Calculated properties

crystal, space group, system, method, result
Tl2ZnGeS4, No. 121, -, r²SCAN+SOC, calculated energy band gap 0.8 eV
Ca7H12Cl2, No. 174, p-type conduction, HSE06+SOC, absolute Seebeck coefficient S(T = 300 K) at doping level N = 1e+18 cm⁻³ 744 μV K⁻¹; absolute Seebeck coefficient S(T = 300 K) at doping level N = 1e+19 cm⁻³ 545 μV K⁻¹; absolute Seebeck coefficient S(T = 300 K) at doping level N = 1e+20 cm⁻³ 347 μV K⁻¹; absolute Seebeck coefficient S(T = 300 K) at doping level N = 1e+21 cm⁻³ 151 μV K⁻¹